First-principles data

## GaGe2Si15Te2 [Cmc2_1]
r2SCAN+D4 results
cell volume V: 3552 Å³
number of atoms in the cell: 160

## ThS2 [P-3m1]
r2SCAN+rVV10 results
cell volume V (Z = 1): 89.43 Å³